Calculations on rhombohedral WSc<sub>6</sub>O<sub>12</sub> (space group R-3) (+2% uniaxial deformation along [1-100]) with revTPSS (remark: doubtful) yield a hole effective mass (harmonic mean over directions) of 1.017 m₀. With r2SCAN+D3(BJ), we obtain for orthorhombic trifluorophosphine (PF<sub>3</sub>) (space group Ama2) (+1.5% biaxial strain parallel to (100)) (remark: doubtful) a hole effective mass (harmonic mean over directions) of 5.918 m₀. Calculations on Na2AlGaS4 (space group I-42m) with WC (remark: doubtful) yield a hole effective mass (harmonic mean over directions) of 0.756 m₀. With PBEsol+D3, we obtain for cubic ordered Li<sub>3</sub>Sb<sub>0.25</sub>As<sub>0.75</sub> (space group Pm-3m) a hole effective mass (harmonic mean over directions) of 0.318 m₀ and an energy relative to the composition-weighted average of Li<sub>3</sub>Sb and Li<sub>3</sub>As in their Fm-3m forms of 8.772 meV atom⁻¹. With AM05, we obtain for monoclinic TiZr<sub>2</sub>Zn<sub>3</sub>N<sub>6</sub> (space group C2/m) a hole effective mass (harmonic mean over directions) of 0.544 m₀. With r2SCAN-L, we obtain for rhombohedral zinc aluminum selenide (ZnAl<sub>2</sub>Se<sub>4</sub>) (space group R-3m) (+1% biaxial strain parallel to (0001)) a hole effective mass (harmonic mean over directions) of 0.769 m₀. With r2SCAN+rVV10+SOC, we obtain for monoclinic GeCl<sub>3</sub>F<sub>3</sub>Si (space group C2/m) (at 2 gigapascals) a hole effective mass (harmonic mean over directions) of 1.363 m₀. Calculations on KLaZrSnO6 (space group P-42c) with r²SCAN (remark: doubtful) yield a hole effective mass (harmonic mean over directions) of 1.625 m₀. Calculations on TlInCdGeTe4 (space group I222) with r²SCAN yield a hole effective mass (harmonic mean over directions) of 0.482 m₀. With GGA-PBEsol, we obtain for tetragonal ordered Hf<sub>0.5</sub>Ti<sub>0.5</sub>S<sub>2</sub> (space group I-4) a hole effective mass (harmonic mean over directions) of 1.946 m₀, a shear modulus (VRH average) of 7.63 GPa, a Young's modulus (Voigt–Reuss–Hill average) of 18.89 GPa, an elastic stiffness constant C<sub>11</sub> of 20.10 GPa and an elastic stiffness constant C<sub>12</sub> of 1.50 GPa. Calculations on orthorhombic SnZnCdO<sub>4</sub> (space group Pmma) (-3% strain along the [001] axis, no transverse cell relaxation) with r²SCAN (remark: doubtful) yield a hole effective mass (harmonic mean over directions) of 3.046 m₀. Calculations on monoclinic Zn<sub>3</sub>AsI<sub>3</sub> (space group Pm) with PBEsol+U yield a hole effective mass (harmonic mean over directions) of 0.309 m₀. With mBEEF, we obtain for RbScGeBr6 (space group P312) a hole effective mass (harmonic mean over directions) of 4.136 m₀. Calculations on orthorhombic CdK<sub>2</sub>CsF<sub>5</sub> (space group Immm) with r²SCAN (remark: doubtful) yield a hole effective mass (harmonic mean over directions) of 1.894 m₀. With WC, we obtain for monoclinic Ba<sub>2</sub>C<sub>2</sub>Te (space group C2/m) a hole effective mass (harmonic mean over directions) of 0.609 m₀. With HSE, we obtain for monoclinic Tl<sub>2</sub>Li<sub>2</sub>NaBr<sub>5</sub> (space group Cm) a hole effective mass (harmonic mean over directions) of 0.778 m₀. With r2SCAN+rVV10, we obtain for rhombohedral BiSb<sub>3</sub>Se<sub>4</sub>Te<sub>2</sub> (space group R3m) a hole effective mass (harmonic mean over directions) of 0.301 m₀. With r2SCAN+rVV10, we obtain for Sn3Te2I2 (space group C2/m) a hole effective mass (harmonic mean over directions) of 0.148 m₀. Calculations on orthorhombic Pb<sub>2</sub>HfGeO<sub>8</sub> (space group Cmmm) with TASK yield a hole effective mass (harmonic mean over directions) of 1.915 m₀. Calculations on Sr2CdPAs (space group P21/m) with TASK yield a hole effective mass (harmonic mean over directions) of 0.338 m₀. Calculations on trigonal silicon diselenide (SiSe<sub>2</sub>) (space group P-3m1) (+2.25% biaxial strain parallel to (0001)) with TASK (remark: doubtful) yield a hole effective mass (harmonic mean over directions) of 1.038 m₀. In the lab, unstrained Bi2Se3 (R-3m) shows a hole mass of 0.125 m_e. With GGA-PBEsol, we obtain for orthorhombic bismuth(III) selenide (space group Pnma) (applied [010]–[001] shear of +1.5%) (remark: doubtful) a hole effective mass (harmonic mean over directions) of 0.312 m₀. With LDA, we obtain for Sr2Ta2O7 (space group Cmc21) (remark: doubtful) a hole effective mass (harmonic mean over directions) of 2.133 m₀. Calculations on Y2MnZrS6 (space group R3) with GGA-PBEsol yield a hole effective mass (harmonic mean over directions) of 0.874 m₀ and a maximum site-projected spin moment of 4.156 μ_B.